Computed values

With r2SCAN meta-GGA, we obtain for Ga2ZnNb (I-4m2) a 400–700 nm absorption cross section per volume of a sphere in water in the small-particle limit of 8.4 μm²/μm³ and a 700–1350 nm absorption cross section per volume of a sphere in water in the small-particle limit of 5.9 μm²/μm³.

With rMS-RPBEl, we obtain for NiAs-type CuSn (+1.5% shear strain between [0001] and [11-20]) a DOS within ~0.2 eV of E_F of 0.327 states/eV per atom, an average Fermi velocity of 11.64 10⁵ m/s, a strain-induced change in total energy of 0.636 meV atom⁻¹ and a τ_shear of 0.763 GPa.

With r2SCAN with HSE06 band edges, we obtain for Na2CaZrSi2O7F2 (P21/c) a p-type pinning energy E_pin(p) − E_VBM of 2.48 eV.

Calculations on the Nb4O5(100)/AgSbF6(110) interface with r2SCAN+rVV10 (remark: this method failed a lab check: work of separation) yield a work of separation of 3.15 J/m2.

Calculations on SrCl2(111) deposited on AgGaSe2(110) with r2SCAN+rVV10 with HSE06 band edges yield a VBM of the film relative to the substrate of -2.87 eV and a CBM of the film relative to the substrate of 2.39 eV.

With r2SCAN meta-GGA, we obtain for AcH2F (P6_3/mmc) an electron effective mass of 1.50 m_0.

With HSE06 hybrid DFT, we obtain for PuCuRb2Br6 (C2/m) a calculated smallest direct gap of 3.08 eV.

Calculations on orthorhombic RuB2 (+1% biaxial strain in the (100) plane) with HISS yield a lowest Γ-point phonon frequency excluding acoustic modes (imaginary reported as negative) of 168.7 cm⁻¹.

Calculations on PtIr3Mg2Si4 (P-4m2) with r2SCAN meta-GGA yield an elastic constant C11 of 222 GPa, an elastic constant C12 of 152 GPa, an elastic constant C13 of 139 GPa, an elastic constant C33 of 302 GPa, an elastic constant C44 of 44.1 GPa and an elastic constant C66 of 86.9 GPa.

With RPA@r2SCAN, we obtain for GaV2N (P6_3/mmc) a formation energy from the elements of -0.80 eV/atom.

With r2SCAN meta-GGA, we obtain for Cr2CuSrO8 (P-1) a magnetisation μ_0M of 0.078 T.

Calculations on the (11-2) face of Nb2Y5O12 (C2/m) (terminated by O over NbO4, O and 2 Y) with r2SCAN meta-GGA yield a γ_surf of 0.90 J/m2.

Calculations on Al2WV5 (P-4m2) with r2SCAN meta-GGA yield an average atomic basin volume of vanadium from Bader analysis of 12.7 Å³, an average atomic basin volume of tungsten from Bader analysis of 24.4 Å³ and an average atomic basin volume of aluminum from Bader analysis of 12.2 Å³.

Calculations on CoNi2Se4 (C2/m) with r2SCAN meta-GGA yield an elastic constant C11 of 119 GPa, an elastic constant C12 of 50.8 GPa, an elastic constant C13 of 53.1 GPa, an elastic constant C22 of 157 GPa, an elastic constant C23 of 63.6 GPa and an elastic constant C33 of 159 GPa.

Calculations on Cd3MgTe4 (C2/m) with r2SCAN meta-GGA (remark: doubtful: the cells may differ in a second way, such as a distortion that only some of them made, so their differences needn't come from the stated change) yield a lowest Γ-point phonon frequency excluding acoustic modes (imaginary reported as negative) of 26.10 cm⁻¹.

Calculations on ZnLaPO (P4/nmm) with HSE06 + SOC yield a thermoelectric power of the undoped crystal at 900 K of -296 μV K⁻¹.

With r2SCAN+U, we obtain for UNa3I2Br6 (C2/m) a formation energy from the elements of -1.45 eV/atom.

With r2SCAN meta-GGA, we obtain for FeCrGe2 (P2_1) an atomic volume of 13.5 Å³ per atom.

Calculations on GaMgP (P4/nmm) with SevenNet-l3i5 (machine-learned potential) (remark: without LO-TO splitting) yield a top zone-centre optical mode of 302 cm⁻¹.

With r2SCAN+U, we obtain for Ni3CuO4 (Cmmm) a constant-volume specific heat capacity at 298 K of 0.535 J/g·K.

Calculations on C40 TiSi2 (at 300 K) with r2SCAN meta-GGA yield a percentage ratio of third-order to harmonic forces under classical thermal sampling of 16, a percent 4-phonon contribution to τ⁻¹ of heat-carrying phonons of 13 and a coherences' conductivity κ_C as a percentage of total lattice thermal conductivity of 1.

With HSE06 hybrid DFT, we obtain for InCu2K3F9 (C2/m) a calculated energy gap for one spin direction of 3.48 eV.

With r2SCAN meta-GGA, we obtain for SrGeP2O8 (C2/c) an energy above the convex hull of 0.0 meV atom⁻¹, a crystal binding energy relative to isolated atoms of 5.48 eV/atom and a ρ_calc of 3.95 g/cc.

With r2SCAN+rVV10, we obtain for BiSn2Ba (Cmcm) an absorptive part of the interband relative permittivity at 0.5 eV of 56, an absorptive part of the interband relative permittivity at 0.75 eV of 53, an absorptive part of the interband relative permittivity at 1 eV of 48, an absorptive part of the interband relative permittivity at 1.25 eV of 34, an absorptive part of the interband relative permittivity at 1.5 eV of 30 and an absorptive part of the interband relative permittivity at 2 eV of 20.